Computed values

r2SCAN meta-GGA run on Rh4La2GeP3 in P-4m2, No. 115 finished: formation energy from the elements = -1.14 eV atom⁻¹
r2SCAN+rVV10 run on Ba3Bi0.5Sb0.5N in P6_3/mmc, No. 194, random solid solution finished: formation energy from the elements = -1.11 eV atom⁻¹